DFT results

Calculations on an Al-on-Sn substitution in pyrite-type tin dioxide in Pa-3, no. 205 with r²SCAN with HSE06 band edges (remark: further charges may be stable) yield a unpaired electrons (charge +2) of 1, a unpaired electrons (charge +1) of 0.00 and a unpaired electrons (charge -1) of 0.00. With r²SCAN with HSE06 band edges, we obtain for a La-on-Ti substitution in tetragonal barium titanate in P4mm, no. 99 (remark: further charges may be stable; By its imaginary polar vibration the perfect crystal would distort at 0 K, and these numbers are for the undistorted form) a unpaired electrons (charge 0) of 1 and a unpaired electrons (charge -1) of 0.00.